DFT results

formula	symmetry	theory	result	experiment
Zr4C2SbP	P-6m2	DFT-r2SCAN	energy above hull 72 meV/atom; cohesive energy 6.56 eV/atom; states at Fermi level 0.54 per eV per atom; unenhanced Sommerfeld coefficient 10.16 mJ/(mol K²); density 6.65 g/cm³; formation energy with spin-orbit coupling -1.075 eV/atom	-
D022-scandium trialuminide (ScAl3)	I4/mmm	DFT-r2SCAN	energy above hull 105 meV/atom; cohesive energy 4.08 eV/atom; states at Fermi level 0.47 per eV per atom; unenhanced Sommerfeld coefficient 4.44 mJ/(mol K²); density 2.97 g/cm³	ScAl3 (Pm-3m): density 3.032 g/cm³ (X-ray density)
Na3Sr2TaO6	C2/m	DFT-r2SCAN	isochoric heat capacity (50 K) 43 J/(mol K); isochoric heat capacity (100 K) 116 J/(mol K); isochoric heat capacity (200 K) 210 J/(mol K); isochoric heat capacity (298 K) 250 J/(mol K); isochoric heat capacity (600 K) 286 J/(mol K); isochoric heat capacity (1000 K) 294 J/(mol K)	-
Ca2Pd4Sn3As	P-4m2	DFT-r2SCAN	energy above hull 108 meV/atom; cohesive energy 4.00 eV/atom; states at Fermi level 0.46 per eV per atom; unenhanced Sommerfeld coefficient 10.8 mJ/(mol K²); density 7.15 g/cm³; formation energy with spin-orbit coupling -0.676 eV/atom	-